Computed values

When SrZr4(PO4)6 in R-3 is calculated with r²SCAN, the m*_DOS (electrons) is 14 m_0, the effective density of states in the conduction band at room temperature is 1.3e+21 cm⁻³, the E_CB2 − E_CB1 is 0.03 eV, the mh* is 21 m_0, the hole density-of-states effective mass is 20 m_0 and the VB effective density of states at room temperature is 2.2e+21 cm⁻³.
We ran r²SCAN on Li2ScCl5 in Cmcm and found that its m*_DOS (electrons) is 3.5 m_0, its effective density of states in the conduction band at room temperature is 1.7e+20 cm⁻³, its E_CB2 − E_CB1 is 0.00 eV, its mh* is 2.0 m_0, its hole density-of-states effective mass is 2.4 m_0 and its VB effective density of states at room temperature is 9.4e+19 cm⁻³.
We ran r2SCAN+rVV10 on monoclinic C₁₅H₁₂Cl₂N₂O₃ in Cc, no. 9 and found that its m*_DOS (electrons) is 3.7 m_0, its effective density of states in the conduction band at room temperature is 1.8e+20 cm⁻³, its E_CB2 − E_CB1 is 0.00 eV, its mh* is 17 m_0, its hole density-of-states effective mass is 15 m_0 and its VB effective density of states at room temperature is 1.4e+21 cm⁻³.
When BiOSe in I4/mmm is calculated with r²SCAN, the m*_DOS (electrons) is 0.52 m_0, the effective density of states in the conduction band at room temperature is 9.4e+18 cm⁻³, the E_CB2 − E_CB1 is 0.65 eV, the mh* is 0.70 m_0, the hole density-of-states effective mass is 3.4 m_0 and the VB effective density of states at room temperature is 1.6e+20 cm⁻³.
We ran r²SCAN on monoclinic bismuth palladium oxide (Bi₂Pd₃O₈) in C2/m, no. 12 and found that its m*_DOS (electrons) is 1.1 m_0, its effective density of states in the conduction band at room temperature is 2.7e+19 cm⁻³, its energy distance to the next-lowest conduction band with the same spin orientation is 0.25 eV, its mh* is 1.2 m_0, its hole density-of-states effective mass is 1.4 m_0 and its VB effective density of states at room temperature is 4.2e+19 cm⁻³.
We ran r2SCAN+rVV10 on Rb2Li2HfTe4 in C222 and found that its m*_DOS (electrons) is 1.5 m_0, its effective density of states in the conduction band at room temperature is 4.4e+19 cm⁻³, its E_CB2 − E_CB1 is 0.14 eV, its mh* is 0.71 m_0, its hole density-of-states effective mass is 0.70 m_0 and its VB effective density of states at room temperature is 1.5e+19 cm⁻³.
When La(H2PO2)3 in P-1 is calculated with r²SCAN, the m*_DOS (electrons) is 35 m_0, the effective density of states in the conduction band at room temperature is 5.3e+21 cm⁻³, the E_CB2 − E_CB1 is 0.00 eV, the mh* is 3.2 m_0, the hole density-of-states effective mass is 3.2 m_0 and the VB effective density of states at room temperature is 1.4e+20 cm⁻³.
We ran r2SCAN+U on tetragonal Sr₂CoO₂Cl₂ in I4/mmm, no. 139 and found that its m*_DOS (electrons) is 8.6 m_0, its effective density of states in the conduction band at room temperature is 6.3e+20 cm⁻³, its energy distance to the next-lowest conduction band with the same spin orientation is 0.71 eV, its mh* is 0.89 m_0, its hole density-of-states effective mass is 3.2 m_0 and its VB effective density of states at room temperature is 1.4e+20 cm⁻³.
When orthorhombic rubidium silver strontium chloride (Rb₂AgSrCl₅) in Cmc2₁, no. 36 is calculated with r2SCAN+rVV10, the m*_DOS (electrons) is 0.47 m_0, the effective density of states in the conduction band at room temperature is 8e+18 cm⁻³, the E_CB2 − E_CB1 is 0.70 eV, the mh* is 2.9 m_0, the hole density-of-states effective mass is 4.0 m_0 and the VB effective density of states at room temperature is 2e+20 cm⁻³.
When trigonal strontium indium phosphide (SrInP) in P3m1, no. 156 is calculated with r2SCAN+rVV10, the m*_DOS (electrons) is 1.5 m_0, the effective density of states in the conduction band at room temperature is 4.4e+19 cm⁻³, the E_CB2 − E_CB1 is 0.32 eV, the mh* is 0.26 m_0, the hole density-of-states effective mass is 0.38 m_0 and the VB effective density of states at room temperature is 5.8e+18 cm⁻³.
We ran r²SCAN on CsVO2(SO4) in Pbcm and found that its m*_DOS (electrons) is 13 m_0, its effective density of states in the conduction band at room temperature is 1.2e+21 cm⁻³, its E_CB2 − E_CB1 is 0.00 eV, its mh* is 12 m_0, its hole density-of-states effective mass is 9.6 m_0 and its VB effective density of states at room temperature is 7.4e+20 cm⁻³.
We ran r²SCAN on triclinic molybdic anhydride (MoO₃) in P1̄, no. 2 and found that its m*_DOS (electrons) is 2.3 m_0, its effective density of states in the conduction band at room temperature is 8.5e+19 cm⁻³, its E_CB2 − E_CB1 is 0.00 eV, its mh* is 2.8 m_0, its hole density-of-states effective mass is 5.5 m_0 and its VB effective density of states at room temperature is 3.2e+20 cm⁻³.
When Na2Cu(CO3)(PO4) in P21/m is calculated with r²SCAN, the m*_DOS (electrons) is 9.5 m_0, the effective density of states in the conduction band at room temperature is 7.3e+20 cm⁻³, the energy distance to the next-lowest conduction band with the same spin orientation is 0.02 eV, the mh* is 11 m_0, the hole density-of-states effective mass is 15 m_0 and the VB effective density of states at room temperature is 1.5e+21 cm⁻³.
When orthorhombic Sr₂Fe₂F₁₀·H₂O in Cmce, no. 64 is calculated with r2SCAN+U, the m*_DOS (electrons) is 47 m_0, the effective density of states in the conduction band at room temperature is 8e+21 cm⁻³, the energy distance to the next-lowest conduction band with the same spin orientation is 0.00 eV, the mh* is 17 m_0, the hole density-of-states effective mass is 11 m_0 and the VB effective density of states at room temperature is 8.6e+20 cm⁻³.
We ran r²SCAN on tetragonal tripotassium orthovanadate (K₃VO₄) in I4̄2m, no. 121 and found that its m*_DOS (electrons) is 2.1 m_0, its effective density of states in the conduction band at room temperature is 7.9e+19 cm⁻³, its E_CB2 − E_CB1 is 0.11 eV, its mh* is 9.0 m_0, its hole density-of-states effective mass is 9.7 m_0 and its VB effective density of states at room temperature is 7.6e+20 cm⁻³.
We ran r2SCAN+U on LiUIBr4 in C2/m and found that its m*_DOS (electrons) is 20 m_0, its effective density of states in the conduction band at room temperature is 2.3e+21 cm⁻³, its energy distance to the next-lowest conduction band with the same spin orientation is 0.00 eV, its mh* is 8.3 m_0, its hole density-of-states effective mass is 8.9 m_0 and its VB effective density of states at room temperature is 6.7e+20 cm⁻³.